Simulation summary

[r²SCAN+rVV10] Rb3LaY2Te6 (space group No. 12): electrons per atom (filled shells, Rb 4p) = 6.0, band centre from the valence band top (filled shells, Rb 4p) = -11.01 eV, electrons per atom (filled shells, La 5d) = 1.8, electrons per atom (filled shells, La 4f) = 0.2, band centre from the valence band top (filled shells, La 4f) = -0.88 eV, electrons per atom (filled shells, Y 4d) = 1.8
[r2SCAN] Ti2Co2Pd (space group No. 127): electrons per atom (filled shells, Ti 3d) = 2.9, band centre from the Fermi level (filled shells, Ti 3d) = -2.10 eV, electrons per atom (filled shells, Co 3d) = 7.9, band centre from the Fermi level (filled shells, Co 3d) = -2.15 eV, electrons per atom (filled shells, Pd 4d) = 9.2, band centre from the Fermi level (filled shells, Pd 4d) = -3.38 eV
[r2SCAN] CaPd6Au5 (space group Immm): electrons per atom (filled shells, Pd 4d) = 9.5, band centre from the Fermi level (filled shells, Pd 4d) = -1.99 eV, electrons per atom (filled shells, Au 5d) = 9.7, band centre from the Fermi level (filled shells, Au 5d) = -3.84 eV
[r2SCAN] Rh4BeSi2 (space group No. 123): electrons per atom (filled shells, Rh 4d) = 8.4, band centre from the Fermi level (filled shells, Rh 4d) = -2.96 eV, electrons per atom (filled shells, Si 3p) = 2.5, band centre from the Fermi level (filled shells, Si 3p) = -4.57 eV
[r2SCAN] TiFeRhAl (space group F-43m): electrons per atom (filled shells, Al 3p) = 2.4, band centre from the valence band top (filled shells, Al 3p) = -3.49 eV
[r2SCAN] Ti2Zn3Ga (space group Pmm2): electrons per atom (filled shells, Ga 4p) = 3.0, band centre from the Fermi level (filled shells, Ga 4p) = -3.32 eV
[r²SCAN+rVV10] C8H8BF2LiN2O4 (space group P21/m): electrons per atom (filled shells, N 2p) = 3.6, band centre from the valence band top (filled shells, N 2p) = -2.28 eV, electrons per atom (filled shells, H 1s) = 0.7, band centre from the valence band top (filled shells, H 1s) = -3.98 eV, electrons per atom (filled shells, F 2p) = 5.5, band centre from the valence band top (filled shells, F 2p) = -4.12 eV
[r2SCAN] Ti7As4 (space group No. 12): electrons per atom (filled shells, Ti 3d) = 3.0, band centre from the Fermi level (filled shells, Ti 3d) = -1.64 eV, electrons per atom (filled shells, As 4s) = 1.5, band centre from the Fermi level (filled shells, As 4s) = -11.90 eV, electrons per atom (filled shells, As 4p) = 3.9, band centre from the Fermi level (filled shells, As 4p) = -4.03 eV
[r2SCAN] NaMg4Os2H13 (space group P63/mmc): electrons per atom (filled shells, Os 5d) = 7.6, band centre from the valence band top (filled shells, Os 5d) = -1.44 eV, electrons per atom (filled shells, H 1s) = 1.4, band centre from the valence band top (filled shells, H 1s) = -3.37 eV
[r2SCAN] Mg4Pt2AlSi (space group No. 187): electrons per atom (filled shells, Pt 5d) = 9.2, band centre from the Fermi level (filled shells, Pt 5d) = -4.34 eV, electrons per atom (filled shells, Al 3p) = 3.0, band centre from the Fermi level (filled shells, Al 3p) = -3.25 eV, electrons per atom (filled shells, Si 3p) = 3.6, band centre from the Fermi level (filled shells, Si 3p) = -3.77 eV
[r2SCAN] Ti2PdCu3Al2 (space group No. 115): electrons per atom (filled shells, Ti 3d) = 3.0, band centre from the Fermi level (filled shells, Ti 3d) = -2.25 eV, electrons per atom (filled shells, Pd 4d) = 9.3, band centre from the Fermi level (filled shells, Pd 4d) = -4.25 eV, electrons per atom (filled shells, Cu 3d) = 9.7, band centre from the Fermi level (filled shells, Cu 3d) = -3.79 eV
[r2SCAN] Zn3B7O13F boracite: electrons per atom (filled shells, Zn 3d) = 10, band centre from the valence band top (filled shells, Zn 3d) = -4.06 eV, electrons per atom (filled shells, B 2p) = 1.1, band centre from the valence band top (filled shells, B 2p) = -5.55 eV, electrons per atom (filled shells, O 2p) = 5.0, band centre from the valence band top (filled shells, O 2p) = -3.35 eV
[r2SCAN] Mg2Pd3Au2 (space group No. 12): electrons per atom (filled shells, Pd 4d) = 9.6, band centre from the Fermi level (filled shells, Pd 4d) = -2.62 eV, electrons per atom (filled shells, Au 5d) = 9.8, band centre from the Fermi level (filled shells, Au 5d) = -4.74 eV
[r2SCAN] Pd8Ga2P (space group C2/m): electrons per atom (filled shells, Pd 4d) = 9.3, band centre from the Fermi level (filled shells, Pd 4d) = -2.98 eV, electrons per atom (filled shells, Ga 4s) = 1.2, band centre from the Fermi level (filled shells, Ga 4s) = -7.08 eV, electrons per atom (filled shells, Ga 4p) = 2.1, band centre from the Fermi level (filled shells, Ga 4p) = -3.80 eV
[r²SCAN+rVV10] C8H18S2Te (space group No. 15): electrons per atom (filled shells, Te 5p) = 3.8, band centre from the valence band top (filled shells, Te 5p) = -1.90 eV, electrons per atom (filled shells, S 3p) = 4.3, band centre from the valence band top (filled shells, S 3p) = -2.16 eV
[r2SCAN] HfTiFeIr (space group No. 216): electrons per atom (filled shells, Ir 5d) = 7.9, band centre from the Fermi level (filled shells, Ir 5d) = -3.86 eV
[r2SCAN] La2Au12Al7 (space group P-6): electrons per atom (filled shells, Al 3p) = 2.4, band centre from the Fermi level (filled shells, Al 3p) = -4.01 eV
[r2SCAN] BaU2N4 (space group No. 227): electrons per atom (filled shells, Ba 5p) = 5.9, band centre from the valence band top (filled shells, Ba 5p) = -12.80 eV, electrons per atom (filled shells, U 6d) = 1.8, band centre from the valence band top (filled shells, U 6d) = -3.50 eV, electrons per atom (filled shells, U 5f) = 2.7, band centre from the valence band top (filled shells, U 5f) = -1.51 eV
[r2SCAN] BaBi4Ti4O15 (barium bismuth titanate) (space group No. 139): electrons per atom (filled shells, Ti 3d) = 2.0, band centre from the valence band top (filled shells, Ti 3d) = -3.49 eV, electrons per atom (filled shells, O 2p) = 5.0, band centre from the valence band top (filled shells, O 2p) = -2.67 eV
[r2SCAN] CsAu(NH3) (space group No. 15): electrons per atom (filled shells, Cs 5p) = 6.0, band centre from the valence band top (filled shells, Cs 5p) = -9.38 eV, electrons per atom (filled shells, Au 5d) = 9.9, band centre from the valence band top (filled shells, Au 5d) = -2.95 eV, electrons per atom (filled shells, N 2p) = 4.4, band centre from the valence band top (filled shells, N 2p) = -6.94 eV
[r²SCAN+rVV10] BiAsO3 (space group P21/c): electrons per atom (filled shells, As 4p) = 1.8, band centre from the valence band top (filled shells, As 4p) = -4.13 eV, electrons per atom (filled shells, O 2p) = 5.0, band centre from the valence band top (filled shells, O 2p) = -3.31 eV
[r2SCAN] Mg2Au5Ga (space group No. 55): electrons per atom (filled shells, Au 5d) = 9.7, band centre from the Fermi level (filled shells, Au 5d) = -5.05 eV, electrons per atom (filled shells, Ga 4s) = 1.4, band centre from the Fermi level (filled shells, Ga 4s) = -7.04 eV, electrons per atom (filled shells, Ga 4p) = 2.8, band centre from the Fermi level (filled shells, Ga 4p) = -4.32 eV
[r²SCAN+rVV10] C15H13ClN2O3 (space group P-1): electrons per atom (filled shells, C 2p) = 2.7, band centre from the valence band top (filled shells, C 2p) = -4.94 eV, electrons per atom (filled shells, H 1s) = 0.6, band centre from the valence band top (filled shells, H 1s) = -6.03 eV, electrons per atom (filled shells, O 2p) = 4.8, band centre from the valence band top (filled shells, O 2p) = -3.81 eV
[r2SCAN] Zr4BiSbAs2 (space group No. 187): electrons per atom (filled shells, As 4p) = 3.7, band centre from the Fermi level (filled shells, As 4p) = -4.04 eV
[r²SCAN+U] K5PuF9 (space group No. 36): electrons per atom (filled shells, K 3p) = 6.0, band centre from the valence band top (filled shells, K 3p) = -10.59 eV, electrons per atom (filled shells, Pu 6d) = 1.2, band centre from the valence band top (filled shells, Pu 6d) = -3.13 eV, electrons per atom (filled shells, Pu 5f) = 4.5, band centre from the valence band top (filled shells, Pu 5f) = -0.96 eV
[r2SCAN] Ba8In2P (space group No. 12): electrons per atom (filled shells, P 3p) = 5.0, band centre from the Fermi level (filled shells, P 3p) = -2.21 eV
[r2SCAN] CaY4 (space group No. 87): electrons per atom (filled shells, Y 4d) = 2.1, band centre from the Fermi level (filled shells, Y 4d) = -0.85 eV
[r2SCAN] Ag3Zn3Al (space group P63/m): electrons per atom (filled shells, Ag 4d) = 9.8, band centre from the Fermi level (filled shells, Ag 4d) = -5.56 eV, electrons per atom (filled shells, Zn 3d) = 10, band centre from the Fermi level (filled shells, Zn 3d) = -7.90 eV, electrons per atom (filled shells, Al 3p) = 3.0, band centre from the Fermi level (filled shells, Al 3p) = -3.56 eV
[r²SCAN+rVV10] C30H20Cd3N14S12 (space group No. 2): electrons per atom (filled shells, Cd 4d) = 10, band centre from the valence band top (filled shells, Cd 4d) = -7.44 eV, electrons per atom (filled shells, C 2p) = 2.4, band centre from the valence band top (filled shells, C 2p) = -5.10 eV, electrons per atom (filled shells, N 2p) = 3.5, band centre from the valence band top (filled shells, N 2p) = -4.03 eV
[r2SCAN] LaAlF6 (space group No. 166): electrons per atom (filled shells, F 2p) = 5.6, band centre from the valence band top (filled shells, F 2p) = -2.18 eV
[r²SCAN+rVV10] Rb4CaBr6 (space group No. 167): electrons per atom (filled shells, Rb 4p) = 6.0, band centre from the valence band top (filled shells, Rb 4p) = -8.93 eV, electrons per atom (filled shells, Br 4p) = 5.8, band centre from the valence band top (filled shells, Br 4p) = -0.75 eV
[r²SCAN+rVV10] AgTeSe2 (space group No. 123): electrons per atom (filled shells, Ag 4d) = 9.8, band centre from the Fermi level (filled shells, Ag 4d) = -3.71 eV, electrons per atom (filled shells, Te 5s) = 1.9, band centre from the Fermi level (filled shells, Te 5s) = -11.73 eV, electrons per atom (filled shells, Te 5p) = 3.6, band centre from the Fermi level (filled shells, Te 5p) = -3.96 eV